{"formula": "Fe4Pd15Zn", "sg": "P4/mmm", "xc": "r2SCAN meta-GGA", "net spin moment [μB per atom]": 0.90}
{"formula": "Rb4PuF10", "sg": "C2/m", "xc": "r²SCAN+U", "net spin moment [μB per atom]": 0.00}
{"formula": "CdMn5Br12", "sg": "C2/m", "xc": "r²SCAN+U+rVV10", "net spin moment [μB per atom]": 0.28}
{"formula": "Ti5MoSn2", "sg": "I4/mmm", "xc": "r2SCAN meta-GGA", "net spin moment [μB per atom]": 0.00}